DFT results

MnSc2Se4 [Fd-3m] by DFT-r2SCAN → unit cell volume 1375 Å³, number of atoms in the cell 56, volume per atom 24.55 Å³
CsCl-type RuSi [Pm-3m] by DFT-PBEsol → unit cell volume 24.63 Å³, number of formula units Z 1
Ni<sub>2</sub>AuCuIn<sub>8</sub> [P422, No. 89] by r2SCAN+rVV10 → unit cell volume (Z = 1) 230.5 Å³
POF [P2<sub>1</sub>, No. 4] by r2SCAN+rVV10 → unit cell volume (6 atoms) 91.08 Å³
NaTa(BO3)2 [R-3c] by DFT-r2SCAN → unit cell volume (hexagonal axes, Z = 6) 669.6 Å³
BaTaO<sub>3</sub> [Pm-3m, No. 221] by vdW-DF-cx → unit cell volume 68.26 Å³, number of formula units Z 1
GdNbO<sub>4</sub> (gadolinium niobate) [P2/c, No. 13] by DFT-PBEsol → unit cell volume (Z = 2) 148.5 Å³
Ti2MoWFe8 [P3m1] by PET-OMat-S (machine-learned potential) → unit cell volume 147.6 Å³, number of formula units Z 1
Cu<sub>3</sub>P (copper(I) phosphide) [P6<sub>3</sub>22, No. 182] by DFT-HSE06 → unit cell volume (Z = 2) 115.4 Å³
GaAlO<sub>2</sub> [R-3m, No. 166] by DFT-r2SCAN → unit cell volume (hexagonal axes) 123.6 Å³, number of formula units Z 3
CuAl2PS2 [I-4m2] by DFT-r2SCAN → unit cell volume (12 atoms) 228.9 Å³
La2Pt2Zn [C2/m] by DFT-r2SCAN → unit cell volume (10 atoms) 227.9 Å³